Calculated properties

Y-Mg-Ag compound YMg$_{10}$Ag$_{2}$ in Fmmm, #69, (010) face, terminated by a half layer of Ag over 2 Mg by r²SCAN => E$_{vac}$ − E$_{F}$ 3.61 eV